First-principles data

## Ti$_{2}$VTe$_{4}$ in C2/m
HSE06 results
calculated E$_{g}$ (direct): 0.32 eV

## Na2MnCl4 in Pbam
r2SCAN results
net magnetic moment μ: 0.00 μB per atom

## Mg$_{3}$HgSe$_{4}$ in Pmn2$_{1}$, vanadium substitutional on Mg, 4b site (0.25, 0.33, 0.5)
r2SCAN+rVV10 with HSE06 band edges results
ZPL position for hole capture by a center of charge 0: 1.85 eV
relaxation energy for hole capture in charge state 0: 0.48 eV
average phonon energy for hole capture in charge state 0: 23 meV
lower bound on the HR factor for hole capture at charge 0: 21.4
classical NMP hole-capture barrier (initial charge state 0): 0.96 eV
emission peak energy for radiative hole capture in charge state 0: 1.36 eV

## Ba$_{2}$SrTeO$_{6}$ in R$\bar{3}$, point defect $\mathrm{V_{Sr}}$
r2SCAN with HSE06 band edges results
no-phonon line energy for electron trapping by the defect in charge state -1: 3.93 eV
structural relaxation energy after a defect of charge -1 captures an electron: 1.45 eV
mean phonon energy ħω for electron capture at q = -1: 50 meV
lower bound on the Huang–Rhys factor S for electron capture in charge state -1: 29.1
classical electron capture barrier for charge state -1: 1.06 eV
emission peak energy for radiative electron capture in charge state -1: 2.48 eV

## amorphous Si$_{0.14}$C$_{0.65}$H$_{0.21}$ (mass density 1.864 g cm⁻³)
r2SCAN+rVV10 results
remark: a learned potential made the glass; this method failed its lab check; its conductivities tend to be low
κ$_{AF}$(100 K): 0.350 W/(m·K)
κ$_{AF}$(150 K): 0.532 W/(m·K)
κ$_{AF}$(200 K): 0.672 W/(m·K)
κ$_{AF}$(250 K): 0.778 W/(m·K)
κ$_{AF}$(400 K): 0.969 W/(m·K)
κ$_{AF}$(500 K): 1.04 W/(m·K)

## SrHfPt in P4/nmm, (102) surface, ending in Pt over Sr and Hf
r2SCAN results
outward displacement of the outermost Pt atoms relative to the slab centre: -0.29 Å

## Ti4AuC2As in P-6m2, Ag substituting for Au, 1 in 4
HISS results
density of states within about 0.4 eV of the Fermi energy: 0.454 states/eV per atom

## h-boron nitride in P6$_{3}$/mmc, point defect $\mathrm{Mn_{B}}$
r2SCAN+rVV10 with HSE06 band edges results
emission FWHM at room temperature for electron capture in charge state +1: 0.60 eV